DFT results

Formula & Space group & Method & Remark & Result \\
\hline
CaMnO$_3$ (010) & Pnma, orthorhombic & r2SCAN & may be polar & surface energy 1.43 J/m2 \\
Cu$_2$P$_2$Th & P$\bar{3}$m1, trigonal & r2SCAN & - & mean Bader charge (Th) 1.97 e; mean Bader charge (Cu) 0.25 e; mean Bader charge (P) -1.23 e \\